Zn2(TeO3)Br2 (Pccn) by r2SCAN+rVV10 → net magnetization 0.0 μ_B/atom
cubic nickel arsenic sulfide (P213), spin-unpolarized by r2SCAN meta-GGA → calculated band gap E_g 0.0 eV